Calculated properties

r2SCAN+SOC predicts that BaScN₃ (barium scandium nitride) (Pm-3m) has a volume of the conventional unit cell (5 atoms) of 78.31 Å³.

PBE predicts that CeNi2Si2 (I4/mmm) has a cell volume of 155.5 Å³ and a number of atoms in the cell of 10.